At the BLYP+D3 level, Cd3Zn3SSe5 (space group Cm) (remark: doubtful: it includes the strain energy of another functional's geometry) shows a heat of formation of -0.76 eV atom⁻¹.
According to HSE06, Ge5Nb4Pt5 (space group I-4) has a computed band gap Eg of 1.40 eV.
According to HSE06 + spin-orbit coupling, n-type carriers in potassium dithiomolybdate (space group C2/c) has a thermopower S with 1e+18 carriers/cm³ at 600 K of -678 uV/K, a thermopower S with 1e+19 carriers/cm³ at 600 K of -480 uV/K, a thermopower S with 1e+20 carriers/cm³ at 600 K of -281 uV/K and a thermopower S with 1e+21 carriers/cm³ at 600 K of -89 uV/K.
At the r²SCAN+rVV10 level, Bi3CaSr (space group Pnna) shows a shortest Bi–Bi bond length of 3.16 Å, a minimum calcium–bismuth bond distance d_min of 3.28 Å and a minimum strontium–bismuth bond distance d_min of 3.44 Å.
According to r²SCAN+rVV10, GeHgSe (space group P21/m) has a volume per atom of 24.3 Å^3/atom.
According to r2SCAN, Au6GaGe2 (space group C2/m) has an electric field gradient (EFG) Vzz at gallium nuclei of -4.57 ×10²¹ V/m², a quadrupole asymmetry parameter for gallium of 0.11, a Ga quadrupolar coupling constant CQ (absolute value) of 18.9 MHz, a highest nuclear quadrupole resonance frequency of gallium of 9.47 MHz and an electric field gradient (EFG) Vzz at germanium nuclei of -1.19 ×10²¹ V/m².
At the r2SCAN level, rock-salt BaO (space group Fm-3m) shows a mean vibrational wavenumber of the Ba sublattice of 94 cm^-1 and a mean vibrational wavenumber of the O sublattice of 223 cm^-1.
At the r2SCAN level, AlCuOTe (space group P4/nmm) shows a heat of formation of -1.08 eV atom⁻¹.
At the r²SCAN+rVV10 level, amorphous 75.8SiO2·24.2Bi2O3 (remark: a learned potential made the glass) shows an electronic dielectric constant of 3.16 and a total static dielectric constant of 9.71.
According to r2SCAN, Cl2CsCu2I (space group P21/m) has a volume per atom of 29.0 Å^3/atom.
According to r²SCAN+rVV10, Au3In3Pd2 (space group P-62m) has a heat of formation of -0.37 eV atom⁻¹.
At the r²SCAN+rVV10 level, C6H8N12Zn (space group P-1) shows an energy separation ΔE to the next valence band of 0.07 eV.
At the r2SCAN level, H4Si3 (space group P21/m) shows a mass density of 1.30 g/cm3, a decomposition energy (negative if stable) of 37 meV/atom and a cohesive energy Ec of 3.30 eV atom⁻¹.
According to r²SCAN+rVV10 with HSE06 band edges, Cmcm NaAlF4(010) grown on Pca21 ZrO2(110) has a VBM of the film relative to the substrate of -3.66 eV and a CBM of the film relative to the substrate of 0.128 eV.
According to r²SCAN+SOC, BaInSrZn6 (space group P3m1) has a DOS within ~0.4 eV of EF of 0.441 states/eV per atom.
According to MS0, LaMgNi2P2 (space group P-3m1) has a volume per atom of 15.8 Å^3/atom.